Simulation summary

Calculations on β-NaFeO2-structured MgSiN2(010) with an Au(111) overlayer with r²SCAN+rVV10 with HSE06 band edges yield an n-SBH of 3.36 eV.

With r²SCAN+rVV10 with HSE06 band edges, we obtain for monolayer ZrS2 on Y(10-10) (remark: this method failed a lab check: a barrier's change between two contacts, against spectra) an n-SBH of 0.493 eV and a p-SBH of 1.493 eV.

Calculations on ZrGe2 on 4H-SiC(0001) with r²SCAN with HSE06 band edges (remark: this method failed its lab check) yield an n-SBH of 1.10 eV and a p-SBH of 2.04 eV.

Calculations on WSi2 on BeTe(110) with r²SCAN with HSE06 band edges (remark: this method failed a lab check: a barrier's change between two contacts on one III–V crystal; this method failed a lab check: a barrier's change between two nitrides or other such compounds on Si or Ge) yield an n-SBH of 1.75 eV and a p-SBH of 0.657 eV.

With r²SCAN+rVV10 with HSE06 band edges, we obtain for CuAu3(100) (Pm-3m) on AgLaOS(102) (P4/nmm) (remark: this method failed a lab check: a barrier's change between two metals on one substrate) an n-SBH of 1.25 eV and a p-SBH of 1.15 eV.

With r²SCAN+rVV10 with HSE06 band edges, we obtain for YAg(100) (Pm-3m) on Hf2N2S(01-11) (P-3m1) (remark: this method failed a lab check: a barrier's change between two metals on one substrate) an n-SBH of 0.11 eV and a p-SBH of 1.64 eV.

Calculations on rhombohedral oxyfluoride-structured YOF(0001) with a CoAl(110) overlayer with r²SCAN+rVV10 with HSE06 band edges yield an n-SBH of 3.16 eV.

Calculations on Zn(10-10) (P63/mmc) on TeO3(01-12) (R-3c) with r²SCAN+rVV10 with HSE06 band edges (remark: this method failed a lab check: a barrier's change between two metals on one substrate) yield an n-SBH of -0.192 eV and a p-SBH of 3.34 eV.

With r²SCAN+rVV10 with HSE06 band edges, we obtain for Pnma MoGe2(101) on Pnma ScAlO3(001) (remark: this method failed a lab check: a barrier's change between two metals on one substrate) an n-SBH of 3.02 eV and a p-SBH of 3.52 eV.

With r²SCAN+rVV10 with HSE06 band edges, we obtain for Im-3m Cs(110) on P6/mmm Li3N(10-10) (remark: this method failed a lab check: a barrier's change between two metals on one substrate) an n-SBH of 0.435 eV and a p-SBH of 1.57 eV.

With r²SCAN+rVV10 with HSE06 band edges, we obtain for Pm-3m Ti3InN(100) on Fm-3m SrS(100) (remark: this method failed a lab check: a barrier's change between two metals on one substrate) an n-SBH of 0.317 eV and a p-SBH of 3.10 eV.

With r²SCAN with HSE06 band edges, we obtain for W on GaN(000-1) (remark: this method failed its lab check) an n-SBH of 1.64 eV and a p-SBH of 1.51 eV. Experiment gives W on GaN a Schottky barrier for electrons of 0.8 eV.

Calculations on In(110) (I4/mmm) on CdS(11-20) (P63mc) with r²SCAN+rVV10 with HSE06 band edges (remark: this method failed a lab check: a barrier's change between two metals on one substrate) yield an n-SBH of 0.34 eV and a p-SBH of 1.85 eV.

With r²SCAN+rVV10 with HSE06 band edges, we obtain for wurtzite-structured ZnO(10−10) with a Pd(111) overlayer an n-SBH of 0.65 eV. In the lab, Pd on ZnO shows a Schottky barrier for electrons of 0.68 eV (300 K, vacuum cleaved, photoresponse).

Calculations on bixbyite-structured Sc2O3(110) with an Au(111) overlayer with r²SCAN+rVV10 with HSE06 band edges yield an n-SBH of 3.22 eV.

With r²SCAN with hybrid band edges, we obtain for amorphous Y0.8Sr0.2O1.2N0.13 deposited on SiGe3 (remark: a learned potential made the glass; this method failed its lab check) a conduction band offset (Y0.8Sr0.2O1.2N0.13 minus SiGe3) of 1.843 eV and a valence band offset (barrier for holes from SiGe3 into Y0.8Sr0.2O1.2N0.13) of 1.515 eV.